Computed values

| crystal | space group | system | theory | remark | result |
|---|---|---|---|---|---|
| MgBi₂F₈ | C2/m | - | DFT-r2SCAN | - | lowest optical phonon at the zone centre (negative if imaginary) 83.14 cm⁻¹ |
| YCuTe₂O₈ | P-1 | at the lattice parameters of YCuW₂O₈ | DFT-PBEsol | - | lowest optical phonon at the zone centre (negative if imaginary) -88.17 cm⁻¹ |
| La₂Au₃Zn₄Al | P-4m2 | - | DFT-r2SCAN | - | field gradient Vzz (La) 6.06 ×10²¹ V/m²; field gradient's asymmetry (La) 0.10; quadrupole coupling size (La) 30.2 MHz; highest NQR line (La) 6.46 MHz; field gradient Vzz (Al) -2.15 ×10²¹ V/m²; field gradient's asymmetry (Al) 0.00 |
| AgCuCdGeSe3S | P1 | - | r2SCAN+rVV10 | doubtful: the gap is so narrow that the bands may be inverted | mean electron effective mass 0.06 electron masses |